SevenNet-0 (machine-learned potential) predicts that a Pd-for-Ni substitution (4-fold site) in Ir1 Ni3 Sn4 Sr2 [P-4m2] (1 in 12) has a substitution energy E$_{sub}$ of -0.7 eV.
optB88-vdW gives an As-for-Sb substitution (site 3 of 4) in Ga4 Hg1 Sb4 Te1 [R3m] (1 in 16) (remark: doubtful: it includes the strain energy of another functional's geometry) a substitution energy E$_{sub}$ of -0.2 eV.
PET-OMat-S (machine-learned potential) predicts that a Pd-for-Cu substitution in Co2 Cu1 Hf3 [P4/mmm] (1 in 4) has a substitution energy E$_{sub}$ of -0.9 eV.
PET-MAD-S 1.6 (machine-learned potential) predicts that a Na-for-Cs substitution in cubic CsK$_2$Sb (1 in 8) has a substitution energy E$_{sub}$ of 0.6 eV.
optPBE-vdW gives Fe substituting for Ru in TaRuPd2 [P4/mmm] (1 in 8) (remark: doubtful: it includes the strain energy of another functional's geometry) a substitution energy E$_{sub}$ of 0.3 eV.
vdW-DF3-opt2 predicts that Ga substituting for Cu (site 1 of 2) in Cu2ZnGeTe4 [I-4] (1 in 10) (remark: doubtful: it includes the strain energy of another functional's geometry) has a substitution energy E$_{sub}$ of 0.2 eV.
PET-OMat-S (machine-learned potential) gives a Ge-for-Si substitution (4-fold site) in Mg1 Pd4 Si3 Sr2 [P-4m2] (1 in 12) a substitution energy E$_{sub}$ of -0.2 eV.
PET-MAD-S 1.6 (machine-learned potential) predicts that a Sb-for-Al substitution in CsCl-type RhAl (1 in 16) has a substitution energy E$_{sub}$ of 3.0 eV.
DFT (PBEsol) predicts that a Ti-for-In substitution in chalcopyrite AgInS$_2$ [I-42d] (1 in 10) has a substitution energy E$_{sub}$ of -1.2 eV.
BEEF-vdW predicts that Ca substituting for Ba in Ba2Ag3GaAl4 [C222] (1 in 6) (remark: doubtful: it includes the strain energy of another functional's geometry) has a substitution energy E$_{sub}$ of 0.1 eV.
DFT (r2SCAN) gives a S-for-O substitution (site 4 of 7) in Ge2 Na2 O7 Zr1 [P-1] (1 in 14) a substitution energy E$_{sub}$ of 2.6 eV.
hybrid DFT (HSE06) predicts that a Te-for-S substitution (site 2 of 2) in Ge3 S2 Se1 [P2$_1$/m] (1 in 8) (remark: doubtful: it includes the strain energy of another functional's geometry) has a substitution energy E$_{sub}$ of 0.5 eV.
r2SCAN+rVV10 gives a Ca-for-Y substitution (6-fold site) in Ga2 Ni3 Y1 [P6/mmm] (1 in 6) a substitution energy E$_{sub}$ of 0.5 eV.
OFR2 gives a P-for-C substitution in C2 Ge1 Nb4 Si1 [P-6m2] (1 in 8) (remark: doubtful: it includes the strain energy of another functional's geometry) a substitution energy E$_{sub}$ of 0.8 eV.
DFT (LDA) predicts that a Sb-for-Si substitution in high-pressure clinoenstatite (MgSiO$_3$) (1 in 12) (remark: doubtful: it includes the strain energy of another functional's geometry) has a substitution energy E$_{sub}$ of 6.7 eV.
HSE06+D3(BJ) predicts that a Sn-for-Pt substitution in 1T-PtSe$_2$ [P-3m1] (1 in 9) (remark: doubtful: it includes the strain energy of another functional's geometry) has a substitution energy E$_{sub}$ of 0.4 eV.